Formula & Symmetry & Method & Result \\
\hline
HfZr2TiN2 & Amm2 & PBEsol+DMFT & γ$_{el}$ 7.848 mJ/(mol K²) \\
Y$_3$Rh$_4$Ga$_2$ & C2/m, no. 12 & r²SCAN & energy above the hull (EAH) 55 meV/atom; cohesive energy 5.28 eV per atom; total density of states (TDOS) at E$_F$ 0.48 per eV per atom; unrenormalised electronic heat capacity coefficient 10.26 mJ/(mol K²); mass density 7.78 g/cm³ \\